Calculated properties

Q: What does r2SCAN meta-GGA give for KFe2N2 (space group I4/mmm)?
A: The cell volume V is 136.7 Å³, the number of atoms in the cell is 10 and the volume per atom is 13.67 Å³.

Q: What does DFT (PBEsol) give for Sc$_{2}$HfN$_{2}$ (space group Immm)?
A: The conventional cell volume (10 atoms) is 136.5 Å³ and the volume per atom is 13.65 Å³.

Q: What does DFT (PBEsol) give for stannite-type CZGeSe?
A: The unit cell volume (16 atoms) is 343.3 Å³.

Q: What does PET-OMat-S (machine-learned potential) give for yttrium orthotantalate (space group P$\bar{4}$m2)?
A: The unit-cell volume (6 atoms) is 69.98 Å³ and the volume per atom is 11.66 Å³.

Q: What does PET-OMAD-S (machine-learned potential) give for CuAgCdSiS$_{2}$Te$_{2}$ (space group C2)?
A: The cell volume is 387.2 Å³ and the number of atoms in the cell is 16.

Q: What does r2SCAN meta-GGA give for Be$_{2}$GaGeSiN$_{5}$ (space group C222$_{1}$)?
A: The cell volume (Z = 4) is 370.4 Å³ and the volume per atom is 9.260 Å³.

Task: estimate the PBE+D3 result for In$_{4}$Se$_{3}$S (space group P3m1).
Answer: cell volume V (8 atoms) 232.0 Å³

Q: What does MS-B86bl give for GaPO4 (space group F-43m)?
A: The conventional cell volume (24 atoms) is 454.8 Å³.